Calculated properties

Within r²SCAN, NaLiSrSiO4 (space group I-4, No. 82) ((001)-plane biaxial strain: -3%) is found to have an εzz (z normal to the (001) plane) of 4.646 %.

Cm2WN4 (space group Fddd, No. 70) was studied in r²SCAN, where its E_hull equals 0.0 meV atom⁻¹, its atomisation energy per atom equals 6.24 eV/atom, its crystal density equals 11.08 g/cm^3, its total moment μ_tot equals 0.00 μB per formula unit and its E_form (SOC) equals -1.274 eV/atom.

Within HSE, a neutral missing Al atom in Hf2Cr3Al (space group R-3m, No. 166) (24 atoms per supercell, pure elements as reference) (remark: doubtful: it includes the strain energy of another functional's geometry) is found to have a defect formation enthalpy ΔHf of 4.15 eV.

Within r2SCAN+rVV10, PuH2I3 (space group P-1) is found to have a magnetic moment per atom of 0.83 μB per atom.

Within r²SCAN, ordered ZnTe0.5S0.5 (space group P-4m2, No. 115) (remark: signs depend on the cell's orientation) is found to have a piezoelectric constant e15 of -0.03 C m⁻² and a piezoelectric constant e31 of -0.05 C m⁻².

Within HSE06 + spin-orbit coupling, K2Cu2ThS4 (space group C2/m, No. 12) is found to have an electrical conductivity per relaxation time σ/τ of the undoped material in its most conductive direction at 900 K of 0.00011 ×10¹⁸ per Ω m s, a second-highest principal conductivity over scattering time at 900 K without doping of 4.2e-05 ×10¹⁸ per Ω m s and an undoped σ/τ along the least conducting axis at 900 K of 5.9e-06 ×10¹⁸ per Ω m s.

Ag2ZnSnTe3S (space group Cm) was studied in HSE06 + spin-orbit coupling, where its electrical conductivity per relaxation time σ/τ of the undoped material in its most conductive direction at 300 K equals 0.00064 ×10¹⁸ per Ω m s, its electrical conductivity per relaxation time σ/τ of the undoped material in its most conductive direction at 600 K equals 0.084 ×10¹⁸ per Ω m s, its electrical conductivity per relaxation time σ/τ of the undoped material in its most conductive direction at 900 K equals 0.62 ×10¹⁸ per Ω m s, its second-highest principal conductivity over scattering time at 300 K without doping equals 0.00030 ×10¹⁸ per Ω m s, its second-highest principal conductivity over scattering time at 600 K without doping equals 0.046 ×10¹⁸ per Ω m s and its second-highest principal conductivity over scattering time at 900 K without doping equals 0.35 ×10¹⁸ per Ω m s.

Within GGA-PBEsol, Mg2AuInSe4 (space group Cm, No. 8) is found to have an E_f of -0.71 eV/atom.